Computed values

Crystal & Space group & Theory & Modulus of rigidity (G) [GPa] & Young's modulus (Y) [GPa] \\
\hline
LaMnN2 & Pmmn, #59 & DFT (r2SCAN) & 93.3 & 235 \\
Ni2PtO6 & P-31m, #162 & r2SCAN+rVV10 & 52 & 131 \\
NdMgZn2 & Fm-3m & DFT (PBE) & 33 & 83 \\
Sc2GeF8 & P4/nmm, #129 & r2SCAN+rVV10 & 17 & 42 \\
Fe2TaSi & Fm-3m, #225 & DFT (PBE) & 95 & 251 \\
KNaAs2Te2O12 & P2 & r2SCAN+rVV10 & 37.3 & 95.3 \\
GdPt3 & Pm-3m, #221 & DFT (r2SCAN) & 71 & 189 \\
Y2Ni2Pb & P4/mbm, #127 & DFT (r2SCAN) & 36 & 94 \\